Formula, Symmetry, Functional, Remark, Result
rhombohedral Tl3TiSb3S8, "R-3m, #166", r2SCAN+rVV10 shifted to the HSE06 gap, -, calculated onset above band gap 0.50 eV; onset of direct absorption at 10 per μm 1.25 eV; direct absorption at 589 nm 18 per μm; efficiency of an ideal solar cell 0.5 μm thick by direct absorption 15.5 %
Cs2Pd3S4, P63/mmc, r2SCAN+rVV10 shifted to the HSE06 gap, -, calculated onset above band gap 0.18 eV; onset of direct absorption at 10 per μm 2.77 eV; direct absorption at 589 nm 0.00 per μm; efficiency of an ideal solar cell 0.5 μm thick by direct absorption 10.8 %
rhombohedral CaPuBr6, "R-3, #148", r2SCAN+rVV10 shifted to the HSE06 gap, -, calculated onset above band gap 0.05 eV; onset of direct absorption at 10 per μm 2.64 eV; direct absorption at 589 nm 2.1 per μm; efficiency of an ideal solar cell 0.5 μm thick by direct absorption 20.2 %
CaLa2RhO6, P21/c, r2SCAN shifted to the HSE06 gap, -, calculated onset above band gap 0.09 eV; onset of direct absorption at 10 per μm 1.87 eV; direct absorption at 589 nm 32 per μm; efficiency of an ideal solar cell 0.5 μm thick by direct absorption 17.7 %
rhombohedral Mn2O3, "R-3, #148", r2SCAN+U shifted to the HSE06 gap, -, calculated onset above band gap 0.10 eV; onset of direct absorption at 10 per μm 1.93 eV; direct absorption at 589 nm 25 per μm; efficiency of an ideal solar cell 0.5 μm thick by direct absorption 30.0 %
tetragonal AgBSe2, "I-42d, #122", r2SCAN shifted to the HSE06 gap, -, calculated onset above band gap 0.27 eV; onset of direct absorption at 10 per μm 3.44 eV; direct absorption at 589 nm 0.00 per μm; efficiency of an ideal solar cell 0.5 μm thick by direct absorption 6.8 %
monoclinic NiP2O7, "P2_1, #4", r2SCAN+U shifted to the HSE06 gap, -, calculated onset above band gap 0.04 eV; onset of direct absorption at 10 per μm 2.27 eV; direct absorption at 589 nm 2.1 per μm; efficiency of an ideal solar cell 0.5 μm thick by direct absorption 20.7 %
monoclinic ZnSeF, "C2, #5", r2SCAN shifted to the HSE06 gap, -, calculated onset above band gap 0.25 eV; onset of direct absorption at 10 per μm 2.97 eV; direct absorption at 589 nm 0.00 per μm; efficiency of an ideal solar cell 0.5 μm thick by direct absorption 6.8 %
NaTl2InI4, P2/m, r2SCAN+rVV10 shifted to the HSE06 gap, -, calculated onset above band gap 0.23 eV; onset of direct absorption at 10 per μm 3.01 eV; direct absorption at 589 nm 0.76 per μm; efficiency of an ideal solar cell 0.5 μm thick by direct absorption 17.8 %
rhombohedral Li3Sc3USe8, "R-3m, #166", r2SCAN shifted to the HSE06 gap, -, calculated onset above band gap 0.01 eV; onset of direct absorption at 10 per μm 2.02 eV; efficiency of an ideal solar cell 0.5 μm thick by direct absorption 25.5 %
Ca2FeNpO6, P-1, r2SCAN+U shifted to the HSE06 gap, -, calculated onset above band gap 0.55 eV; onset of direct absorption at 10 per μm 3.29 eV; direct absorption at 589 nm 0.00 per μm; efficiency of an ideal solar cell 0.5 μm thick by direct absorption 11.4 %
Cs2AgVCl6, C2/m, r2SCAN+U+rVV10 shifted to the HSE06 gap, -, calculated onset above band gap 0.06 eV; onset of direct absorption at 10 per μm 4.38 eV; direct absorption at 589 nm 0.00 per μm; efficiency of an ideal solar cell 0.5 μm thick by direct absorption 7.0 %
trigonal WMoTe2Se2, "P3m1, #156", r2SCAN+rVV10 shifted to the HSE06 gap, -, calculated onset above band gap 0.85 eV; onset of direct absorption at 10 per μm 1.64 eV; direct absorption at 589 nm 24 per μm; efficiency of an ideal solar cell 0.5 μm thick by direct absorption 10.1 %
tetragonal K2CaEuSb2, "P-4m2, #115", r2SCAN+rVV10 shifted to the HSE06 gap, -, calculated onset above band gap 0.01 eV; onset of direct absorption at 10 per μm 3.66 eV; direct absorption at 589 nm 4.3 per μm; efficiency of an ideal solar cell 0.5 μm thick by direct absorption 25.3 %
La2ZnNiO6, C2/m, r2SCAN+U shifted to the HSE06 gap, -, calculated onset above band gap 0.68 eV; onset of direct absorption at 10 per μm 2.90 eV; direct absorption at 589 nm 0.00 per μm; efficiency of an ideal solar cell 0.5 μm thick by direct absorption 5.9 %
orthorhombic Ba2In2O5, "Ima2, #46", r2SCAN shifted to the HSE06 gap, -, calculated onset above band gap 0.80 eV; onset of direct absorption at 10 per μm 3.85 eV; direct absorption at 589 nm 0.00 per μm; efficiency of an ideal solar cell 0.5 μm thick by direct absorption 3.3 %
RbPb2UBr8, P2/m, r2SCAN+U shifted to the HSE06 gap, -, calculated onset above band gap 0.23 eV; onset of direct absorption at 10 per μm 4.69 eV; direct absorption at 589 nm 0.00 per μm; efficiency of an ideal solar cell 0.5 μm thick by direct absorption 15.1 %
Cs2Sr2SbP, P4mm, r2SCAN+rVV10 shifted to the HSE06 gap, -, calculated onset above band gap 0.15 eV; onset of direct absorption at 10 per μm 2.52 eV; direct absorption at 589 nm 0.67 per μm; efficiency of an ideal solar cell 0.5 μm thick by direct absorption 18.3 %
AgCuCl4, C2/c, r2SCAN+rVV10 shifted to the HSE06 gap, -, calculated onset above band gap 0.07 eV; onset of direct absorption at 10 per μm 1.60 eV; efficiency of an ideal solar cell 0.5 μm thick by direct absorption 28.9 %
orthorhombic BaFeN3, "Cmcm, #63", r2SCAN shifted to the HSE06 gap, -, calculated onset above band gap 0.11 eV; onset of direct absorption at 10 per μm 2.21 eV; direct absorption at 589 nm 6.8 per μm; efficiency of an ideal solar cell 0.5 μm thick by direct absorption 25.8 %
monoclinic CsAg(SeO4)2, "C2/m, #12", r2SCAN shifted to the HSE06 gap, -, calculated onset above band gap 0.13 eV; onset of direct absorption at 10 per μm 2.42 eV; direct absorption at 589 nm 0.00 per μm; efficiency of an ideal solar cell 0.5 μm thick by direct absorption 16.3 %
CsKFe2S4, C2, r2SCAN+rVV10 shifted to the HSE06 gap, -, calculated onset above band gap 0.22 eV; onset of direct absorption at 10 per μm 3.03 eV; direct absorption at 589 nm 0.00 per μm; efficiency of an ideal solar cell 0.5 μm thick by direct absorption 7.9 %
monoclinic BaCuGaP2, "C2/m, #12", r2SCAN shifted to the HSE06 gap, -, calculated onset above band gap 0.54 eV; onset of direct absorption at 10 per μm 2.07 eV; direct absorption at 589 nm 11 per μm; efficiency of an ideal solar cell 0.5 μm thick by direct absorption 10.9 %
triclinic LiMn(PO4)2, "P-1, #2", r2SCAN+U shifted to the HSE06 gap, -, calculated onset above band gap 0.11 eV; onset of direct absorption at 10 per μm 2.43 eV; direct absorption at 589 nm 0.00 per μm; efficiency of an ideal solar cell 0.5 μm thick by direct absorption 15.1 %
RbSmHgTe3, Cmcm, r2SCAN+rVV10 shifted to the HSE06 gap, 4f levels left out, calculated onset above band gap 0.22 eV; onset of direct absorption at 10 per μm 2.59 eV; direct absorption at 589 nm 4.4 per μm; efficiency of an ideal solar cell 0.5 μm thick by direct absorption 24.3 %
Li2Co3MnO8, C2/m, r2SCAN+U shifted to the HSE06 gap, -, calculated onset above band gap 0.27 eV; onset of direct absorption at 10 per μm 2.82 eV; direct absorption at 589 nm 0.00 per μm; efficiency of an ideal solar cell 0.5 μm thick by direct absorption 9.4 %
YAuS2, C2/c, r2SCAN+rVV10 shifted to the HSE06 gap, -, calculated onset above band gap 0.36 eV; onset of direct absorption at 10 per μm 3.03 eV; direct absorption at 589 nm 0.00 per μm; efficiency of an ideal solar cell 0.5 μm thick by direct absorption 8.1 %
triclinic C24H18N6, "P-1, #2", r2SCAN+rVV10 shifted to the HSE06 gap, -, calculated onset above band gap 0.04 eV; onset of direct absorption at 10 per μm 0.58 eV; efficiency of an ideal solar cell 0.5 μm thick by direct absorption 12.4 %
orthorhombic Cs3NaPb4, "Cmcm, #63", r2SCAN shifted to the HSE06 gap, -, calculated onset above band gap 0.22 eV; onset of direct absorption at 10 per μm 1.24 eV; direct absorption at 589 nm 38 per μm; efficiency of an ideal solar cell 0.5 μm thick by direct absorption 24.3 %
rhombohedral ZnGaAsS, "R3m, #160", r2SCAN shifted to the HSE06 gap, -, calculated onset above band gap 0.12 eV; onset of direct absorption at 10 per μm 3.11 eV; direct absorption at 589 nm 1.2 per μm; efficiency of an ideal solar cell 0.5 μm thick by direct absorption 19.4 %
monoclinic MnPdBr6, "C2/m, #12", r2SCAN+U+rVV10 shifted to the HSE06 gap, -, calculated onset above band gap 0.16 eV; onset of direct absorption at 10 per μm 1.53 eV; direct absorption at 589 nm 40 per μm; efficiency of an ideal solar cell 0.5 μm thick by direct absorption 27.6 %
monoclinic Na4CuAuP2, "C2/m, #12", r2SCAN shifted to the HSE06 gap, -, calculated onset above band gap 0.28 eV; onset of direct absorption at 10 per μm 1.49 eV; efficiency of an ideal solar cell 0.5 μm thick by direct absorption 26.4 %